Computed values

Q: What does r²SCAN give for Ta₃SnS₆ in P6₃/mcm, no. 193?
A: The resistivity rise at 300 K is 0.37 % per K, the resistivity at 77 K is 12 μΩ cm, the resistivity of 8nm wire along best of three axes at 300 K is 70 μΩ cm, the current weighted mean free path at 300 K is 5.4 nm, the Drude lifetime at 300 K is 12 fs and the electronic thermal conductivity by Wiedemann Franz at 300 K is 10 W/(m K).